First-principles data

| crystal | space group | system | functional | remark | result | experiment |
|---|---|---|---|---|---|---|
| Mg2InSbN4 | Pmn21, No. 31 | - | DFT (r2SCAN) | - | electron mass parallel to the a-axis 0.17 m₀; effective electron mass in the c direction 0.18 m₀; effective mass of electrons along the crystallographic b axis 0.20 m₀ | - |
| Heusler Co2TiAl | - | (100) slab, outermost layer TiAl, subsurface 2 Co | DFT (r2SCAN) | - | work function 3.73 eV | - |
| ThRh3 | Pm-3m, No. 221 | - | PBE0 | - | net magnetic moment μ 0.00 μB/atom | - |
| C22H22N4NiO4 | P-1, No. 2 | - | r2SCAN+rVV10 | - | m_e* at 14° from [1−11] 3.9 m₀; m_e* at 17° from [11−1] 12 m₀ | - |
| LiAuBr4 | P21/c, No. 14 | - | r2SCAN+rVV10 | - | distance to the convex hull 0.0 meV per atom; crystal binding energy relative to isolated atoms 2.61 eV atom⁻¹; theoretical density 5.49 g/cm3; E_form (SOC) -0.722 eV atom⁻¹ | - |
| Na3Mg2MoO6 | C2/m, No. 12 | - | r2SCAN+U | - | d_NN(Mo–O) 1.93 Å; d_NN(Mg–O) 2.09 Å; d_NN(Na–O) 2.33 Å | - |
| C12H24Br2FeN24O6 | P-1, No. 2 | - | r2SCAN+rVV10 | - | distance to the convex hull 339 meV per atom; crystal binding energy relative to isolated atoms 4.30 eV atom⁻¹; theoretical density 2.00 g/cm3 | - |
| CaGd2O4 | Fd-3m, No. 227 | - | DFT (r2SCAN) | - | net magnetic moment μ 0.00 μB/atom | - |
| Fe6RhPt | P4/mmm, No. 123 | - | DFT (r2SCAN) | - | mean atoms-in-molecules (AIM) charge on Fe 0.33 e; mean atoms-in-molecules (AIM) charge on Rh -0.85 e; mean atoms-in-molecules (AIM) charge on Pt -1.15 e | - |
| laurionite-type Pb(OH)I | - | carbon dopant on an oxygen site | r2SCAN with HSE06 band edges | - | unpaired-electron count n_unp at a net charge of +4 0.00; unpaired-electron count n_unp at a net charge of +3 1; unpaired-electron count n_unp at a net charge of +2 0.00; unpaired-electron count n_unp at a net charge of +1 1; unpaired-electron count n_unp at a net charge of -1 1; unpaired-electron count n_unp at a net charge of -2 0.00 | - |
| Ta2OsB2 | P4/mnc | - | DFT (r2SCAN) | - | ε_2 at 3 eV excluding the intraband (Drude) term 18; ε_2 at 5 eV excluding the intraband (Drude) term 14 | - |
| non-crystalline Sb47Se53 | - | - | r2SCAN+rVV10 | a learned potential made the glass | high-frequency dielectric constant ε_∞ 12.3; static dielectric constant ε_0 33.8 | - |
| Sn5SSe5Te4 | P3m1 | - | HSE06+D3(BJ) | doubtful: it includes the strain energy of another functional's geometry | formation energy from the elements -0.29 eV atom⁻¹ | - |
| Ba2SnAs2 | P21/c, No. 14 | - | hybrid DFT (HSE06) | - | calculated minimum direct band gap 0.84 eV; calculated SOC-corrected band gap 0.81 eV | - |
| In3AlSb4 | I-42m, No. 121 | oxygen dopant on an antimony site, Δμ at the growth limit of lowest defect ΔH_f | r2SCAN+rVV10 with HSE06 band edges | - | E_f(q = +1, E_F = E_VBM) 3.52 eV; E_f(q = 0, E_F = E_VBM) 4.11 eV; E_f(q = -1, E_F = E_VBM) 4.16 eV; E_f(q = -2, E_F = E_VBM) 5.35 eV; E_f(q = -3, E_F = E_VBM) 6.72 eV | - |
| CuCo4GaS8 | F-43m | (110) surface, ending in half a plane of S over CuCo2GaS4 | DFT (r2SCAN) | - | work function 5.58 eV | - |
| Ba4Pb2BiAsSb2 | Pm, No. 6 | cell parameters taken from Ba4Hg2BiAsSb2 | hybrid DFT (HSE06) | - | calculated E_gap 0.00 eV | - |
| Sb2S3 | C2/m, No. 12 | - | r2SCAN+rVV10 | - | Sb-projected mean phonon frequency 107 1/cm; S-projected mean phonon frequency 215 1/cm | - |
| La2AuC2 | C2/c | - | DFT (r2SCAN) | - | hyperbolic window width 0.00 eV; average interband contribution to Im(ε) in the 800–2500 nm range 24 | - |
| InGaZnO4 | R3m, No. 160 | +1.5% uniaxial strain parallel to [1-100] | DFT (r2SCAN) | - | lowest optical phonon frequency at Γ (imaginary shown as negative) 89.89 1/cm; ε_∞ (isotropic average) 4.094; directionally averaged long-wavelength refractive index 2.023 | unstrained InGaZnO4 (phase not stated): electronic permittivity 3.6 |
| Ba3Mg3Sb2AsH3 | R3 | - | DFT (r2SCAN) | - | static dielectric constant κ 14.3 | - |
| ScIr2Si4 | Pnma, No. 62 | 193Ir Mössbauer spectrum | DFT (r2SCAN) | - | mean IS (vs. metallic Ir) 0.92 mm/s | - |
| Na2AgUS4 | P2/m, No. 10 | - | DFT (r2SCAN) | - | net magnetic moment μ 0.00 μB/atom | - |
| SrSnO2 | Pmmn, No. 59 | - | r2SCAN+rVV10 shifted to the HSE06 gap | - | photon energy at which the direct absorption coefficient reaches 10 μm⁻¹ 1.90 eV; η_max of an ideal 0.5 μm thick solar cell (direct transitions only) 23.6 % | - |